First-principles data

At the r2SCAN+rVV10 level, BiCuSe2 (001) (space group #62) (outermost layer Se, subsurface Cu) shows a Se surface-atom displacement along the outward normal, referenced to the slab center of 0.15 angstrom. At the r2SCAN+U+rVV10 level, CoSeO4·5H2O (01-1) (space group #2) (outermost layer H (out of OH3), subsurface H (out of OH), O, half a layer of O, H, H, half a layer of O, O (out of OH), SeH, OH2 (out of OH3) and H) shows a H surface-atom displacement along the outward normal, referenced to the slab center of 0.03 angstrom. According to DFT-r2SCAN, the (001) surface of BaCa2Ge3O9 (space group P-1) (ending in O over 2 O) has an O surface-atom displacement along the outward normal, referenced to the slab center of -0.16 angstrom. At the r2SCAN+U level, FeIn(BO3)2 (01-12) (space group #148) (outermost layer half a layer of B2O2, subsurface 2 O) shows an O surface-atom displacement along the outward normal, referenced to the slab center of -0.20 angstrom and a B surface-atom displacement along the outward normal, referenced to the slab center of -0.58 angstrom. At the DFT-r2SCAN level, YCuS2 (001) (space group #62) (outermost layer Cu, subsurface half a layer of S and 2 Y) shows a Cu surface-atom displacement along the outward normal, referenced to the slab center of -0.36 angstrom. At the DFT-r2SCAN level, MoRu6Al5 (100) (space group #71) (outermost layer MoRu6Al5, subsurface MoRu6Al5) shows a Mo surface-atom displacement along the outward normal, referenced to the slab center of -0.04 angstrom and a Ru surface-atom displacement along the outward normal, referenced to the slab center of -0.04 angstrom. At the DFT-r2SCAN level, ScTi2Cu4 (110) (space group #139) (outermost layer ScTi2Cu4, subsurface ScTi2Cu4) shows a Sc surface-atom displacement along the outward normal, referenced to the slab center of 0.28 angstrom, a Ti surface-atom displacement along the outward normal, referenced to the slab center of -0.21 angstrom and a Cu surface-atom displacement along the outward normal, referenced to the slab center of -0.07 angstrom. According to DFT-r2SCAN, the (103) surface of SrCr2As2 (space group I4/mmm) (ending in Cr over As) has a Cr surface-atom displacement along the outward normal, referenced to the slab center of -0.14 angstrom. At the r2SCAN+rVV10 level, C5H16Cl2MgO9P2 (1-10) (space group #2) (outermost layer H (out of H2O3), subsurface 2 H (out of H3Cl), H (out of HO), C (out of CHP2O), H (out of H2O), C (out of CH), 2 H (out of H2O2), C (out of CH), H (out of 3 H), CO, 2 H (out of 3 H), H (out of CH), 2 O (out of H2O2), H (out of CH), HO (out of H2O), HP2O (out of CHP2O), HOCl (out of H4OCl), HO3 (out of H2O3) and CCl) shows a H surface-atom displacement along the outward normal, referenced to the slab center of 0.04 angstrom. At the DFT-r2SCAN level, ZrGe2 (021) (space group #63) (outermost layer Ge, subsurface Ge and Zr) shows a Ge surface-atom displacement along the outward normal, referenced to the slab center of -0.06 angstrom. At the r2SCAN+rVV10 level, Ba2HfS4 (001) (space group #139) (outermost layer S, subsurface Ba) shows a S surface-atom displacement along the outward normal, referenced to the slab center of 0.02 angstrom. At the DFT-r2SCAN level, Mg2Cu (001) (space group #70) (outermost layer half a layer of Mg, subsurface Mg) shows a Mg surface-atom displacement along the outward normal, referenced to the slab center of -0.17 angstrom.